DFT results

Calculations on ScNbSi (space group P4/nmm) with DFT (r2SCAN) yield a unit-cell volume of 111.8 Å³ and a number of formula units Z of 2.